Computed values

With r2SCAN+D3(BJ), we obtain for CoO2 in R-3m, no. 166 a calculated bandgap of 0.00 eV.
Calculations on half-Heusler ZrPdSn with PET-OMAD-S (machine-learned potential) yield a heat of formation of -0.83 eV atom⁻¹.
Calculations on MgRh2SnO6 in R3, no. 146 with r2SCAN yield an average phonon frequency of the Mg atoms of 322 1/cm, an average phonon frequency of the Rh atoms of 250 1/cm, an average phonon frequency of the Sn atoms of 206 1/cm and an average phonon frequency of the O atoms of 489 1/cm.
With rVV10, we obtain for a two-dimensional crystal of AgCrO3F in C2/m, no. 12 (2 layers thick) a cleavage energy of 0.55 J m⁻².
With r2SCAN, we obtain for CaAu7Zn5 in Imm2 a C_abs/V of a small sphere in water (400–700 nm) of 17 μm²/μm³ and a C_abs/V of a small sphere in water (700–1350 nm) of 2.5 μm²/μm³.
With r2SCAN+rVV10 with HSE06 band edges, we obtain for the TiO2(101) (I4_1/amd)/SnNb2O6(100) interface a valence band offset (TiO2 relative to SnNb2O6) of -2.72 eV and a conduction band offset (TiO2 relative to SnNb2O6) of -1.61 eV.
Calculations on La3NpO4Cl4 in P4mm, no. 99 with r2SCAN+U yield a La–O nearest-neighbor distance of 2.38 Å, a Np–O nearest-neighbor distance of 2.38 Å, a Np–Cl nearest-neighbor distance of 3.10 Å and a La–Cl nearest-neighbor distance of 3.16 Å.
With r2SCAN, we obtain for PON in I212121 (remark: signs depend on the cell's orientation) an ionic Pockels tensor component r52^ion of 0.53 pm/V, an ionic Pockels tensor component r63^ion of 0.39 pm/V and an ionic Pockels tensor component r41^ion of 0.24 pm/V.